Calculated properties

r2SCAN+rVV10 run on monoclinic NiGa2S4 (C2/m, monoclinic) finished: unit cell volume = 272.1 Å³, number of atoms in the cell = 14, volume per atom = 19.43 Å³
DFT (r2SCAN) run on triclinic AgZn3GaS5 (P1, triclinic) finished: conventional cell volume (20 atoms) = 407.2 Å³, volume per atom = 20.36 Å³
PET-OMat-S+D3(BJ) (machine-learned potential) run on rhombohedral Sr2SeBr2 (R-3m, rhombohedral) finished: unit cell volume (hexagonal axes) = 504.9 Å³, number of formula units Z = 3
r2SCAN+rVV10 run on orthorhombic K4TlCl5 (Immm, orthorhombic) finished: cell volume = 614.0 Å³, number of formula units Z = 2
MS2 run on chalcopyrite TlCuSe2 finished: cell volume (Z = 4) = 406.4 Å³, volume per atom = 25.40 Å³
DFT (r2SCAN) run on trigonal Hg2ZnSe3 (P3m1, trigonal) finished: volume of the conventional unit cell = 163.0 Å³, number of formula units Z = 1
PET-OMAD-S (machine-learned potential) run on trigonal Ti3Ta2 (P3m1, trigonal) finished: unit-cell volume = 173.0 Å³, number of formula units Z = 2
PET-OMat-S (machine-learned potential) run on monoclinic Y2Ag2ZrTiS8 (C2/m, monoclinic) finished: cell volume V = 646.8 Å³, number of formula units Z = 2
DFT (PBEsol) run on ThReB4 (Cmmm) finished: volume of the unit cell (Z = 4) = 262.0 Å³
SCAN run on tetragonal NbIr (P4/mmm, tetragonal) finished: conventional cell volume (Z = 1) = 31.20 Å³
r2SCAN0 run on perovskite MgNi3C finished: cell volume V = 52.85 Å³, number of atoms in the cell = 5
PET-OMat-S (machine-learned potential) run on orthorhombic Pt3Hg3ZnSn (Pmm2, orthorhombic) finished: volume of the conventional unit cell = 154.8 Å³, number of atoms in the cell = 8
PBE+D3(BJ) run on tetragonal SnSiO4 (I41md, tetragonal) finished: unit-cell volume = 245.0 Å³, number of formula units Z = 4
r2SCAN+U run on monoclinic Tl3FeF6 (P21/c, monoclinic) finished: volume of the unit cell (Z = 2) = 361.6 Å³
DFT (r2SCAN) run on cubic Zr4C3O (Pm-3m, cubic) finished: volume of the unit cell = 102.2 Å³, number of formula units Z = 1, volume per atom = 12.77 Å³
DFT (r2SCAN) run on tetragonal Au6ZnSb (P4/mmm, tetragonal) finished: unit cell volume = 145.3 Å³, number of formula units Z = 1, volume per atom = 18.16 Å³
DFT (PBEsol) run on tetragonal Fe3Ni (P4/mmm, tetragonal) finished: unit cell volume = 44.24 Å³, number of atoms in the cell = 4, volume per atom = 11.06 Å³
DFT (PBE) run on rhombohedral AlIn2GaO6 (R3, rhombohedral) finished: conventional cell volume (hexagonal axes) = 337.1 Å³, number of formula units Z = 3
DFT (PBEsol) run on cubic CaScZn4 (F-43m, cubic) finished: volume of the conventional unit cell (24 atoms) = 419.5 Å³
HSE12s run on monoclinic LiSe8 (C2, monoclinic) finished: unit cell volume = 522.1 Å³, number of formula units Z = 2
hybrid DFT (HSE06) run on trigonal RbCrSe2O8 (P-3, trigonal) finished: conventional cell volume (12 atoms) = 189.7 Å³
revTPSS run on cubic PdAsSe (P213, cubic) finished: cell volume V (Z = 4) = 226.9 Å³, volume per atom = 18.91 Å³
SevenNet-0 (machine-learned potential) run on monoclinic Mg4SnSiO8 (P2/m, monoclinic) finished: cell volume V = 143.1 Å³, number of formula units Z = 1
DFT (PBEsol) run on tetragonal TiOF (P41212, tetragonal) finished: unit cell volume = 135.7 Å³, number of formula units Z = 4
SevenNet-0 (machine-learned potential) run on monoclinic Ca2NbN3 (C2/c, monoclinic) finished: cell volume V (Z = 4) = 378.1 Å³, volume per atom = 15.76 Å³
r2SCAN+D3 run on CaMgSi (Pnma) finished: conventional cell volume (12 atoms) = 267.8 Å³
N12 run on SrS2 (Immm) finished: volume of the conventional unit cell (6 atoms) = 155.0 Å³
MACE-MPA-0 (machine-learned potential) run on A15 Nb3Sn (Pm-3n, cubic) finished: unit cell volume (8 atoms) = 152.1 Å³
DFT (PBE) run on orthorhombic Ba2PrNiSe5 (Cmc21, orthorhombic) finished: conventional cell volume (Z = 4) = 1108 Å³
SOGGA run on monoclinic Hg2OS (Cm, monoclinic) finished: cell volume (16 atoms) = 317.9 Å³, volume per atom = 19.87 Å³
DFT (r2SCAN) run on K2La2Ti3O10 (I4/mmm) finished: conventional cell volume = 447.8 Å³, number of formula units Z = 2
DFT (PBEsol) run on Ca2AsH (P4/nmm) finished: unit cell volume = 155.2 Å³, number of formula units Z = 2